Simulation summary

Compound	Symmetry	Case	Functional	Remark	Result
YSc5Ni2	No. 63	-	r2SCAN	-	largest local spin moment inside an integration sphere 0.21 μ_B; ΔE (lowest non-altermagnetic order minus lowest altermagnetic order) -12 meV per magnetic atom
Cu2MgO4	No. 141	-	B3LYP+SOC	-	calculated VBM–CBM gap 2.70 eV
ordered SiTe1.5S0.5	No. 8	hole carriers	r²SCAN + SOC	The undoped crystal's own electrons and holes change the coefficient by 10 μV/K or more up to 10¹⁹ per cm³ at 900 K, and the second set's often at heavier doping and lower temperature too. Those values hang on the gap, and on giving electrons and holes the same relaxation time. r2SCAN usually makes a gap too narrow. HSE06 gives these bands a gap of 1.38 eV	thermoelectric power (TEP) at 600 K with doping of 1e+18 per cubic centimetre 701 uV/K; thermoelectric power (TEP) at 600 K with doping of 1e+19 per cubic centimetre 504 uV/K; thermoelectric power (TEP) at 600 K with doping of 1e+20 per cubic centimetre 308 uV/K; thermoelectric power (TEP) at 600 K with doping of 1e+21 per cubic centimetre 124 uV/K
Ba8Sb4OF2	No. 139	-	r²SCAN+rVV10	-	distance to the convex hull 7 meV per atom; atomisation energy per atom 4.37 eV atom⁻¹; ρ_calc 5.34 g cm⁻³; heat of formation with spin-orbit effects included -2.128 eV atom⁻¹
TiSn2	Fddd	-	r2SCAN	-	volume per atom 22.4 Å³ per atom
Rb2LiPSe4	No. 70	-	HSE06	-	calculated VBM–CBM gap 2.68 eV
BaVN2	No. 64	-	r²SCAN+rVV10	-	ρ_calc 5.50 g cm⁻³; ΔE vs. competing phases 35 meV per atom; atomisation energy per atom 5.52 eV atom⁻¹
Cs2BeGeO4	No. 70	-	r²SCAN shifted to the HSE06 gap	-	static index of refraction (electronic only) 1.66; high-frequency dielectric constant 2.74; RI at 589 nm 1.67; optical anisotropy Δn in the long-wavelength limit 0.042; double refraction for 589 nm light 0.043; Abbe's number 53